Simulation summary

beta-tellurium dioxide by r2SCAN+D4 -> unit cell volume (24 atoms) 370.3 Å³
WSTe (space group Amm2) by PET-MAD-S 1.6+D3(BJ) (machine-learned potential) -> conventional cell volume 255.0 Å³, number of formula units Z 4
Co7Er3CaSi7 (space group P4/nmm) by DFT-PBEsol -> unit cell volume (36 atoms) 527.8 Å³
GdFeO3-type TiYO3 by r2SCAN+U -> unit cell volume (20 atoms) 232.4 Å³
RbO3I (space group R3m) by PBE+D3(BJ) -> unit-cell volume (hexagonal axes, 15 atoms) 280.3 Å³
Na3InSe2 (space group Pmmm) by PET-OMAD-S (machine-learned potential) -> unit-cell volume (6 atoms) 188.3 Å³
SrBe2F6 (space group P2) by DFT-HSE06 -> unit cell volume 115.5 Å³, number of atoms in the cell 9, volume per atom 12.83 Å³
Zn5AgCa2 (space group Cmcm) by DFT-r2SCAN -> unit cell volume 635.8 Å³, number of formula units Z 4, volume per atom 19.87 Å³
CuRuNbMo (space group P2/m) by DFT-PBEsol -> unit cell volume (Z = 1) 57.53 Å³, volume per atom 14.38 Å³
NiMnN2 (space group I-42d) by PET-OMat-S (machine-learned potential) -> unit-cell volume (Z = 4) 158.7 Å³
Pb3Se2I2 (space group C2/m) by r2SCAN+rVV10 -> cell volume V (Z = 2) 501.2 Å³
La2NiSb (space group Amm2) by OFR2 -> cell volume (Z = 2) 214.7 Å³
HfZnIn2 (space group C2/m) by DFT-HSE06 -> cell volume V 159.5 Å³, number of atoms in the cell 8
HgZn2S2Te (space group I-4m2) by DFT-PBEsol -> volume of the unit cell (12 atoms) 287.7 Å³
RuNi5Co2Ge2Si6 (space group P1) by DFT-PBEsol -> cell volume (16 atoms) 184.4 Å³
CSn4 (space group I4_1/amd) by DFT-HSE06 -> conventional cell volume (Z = 4) 528.8 Å³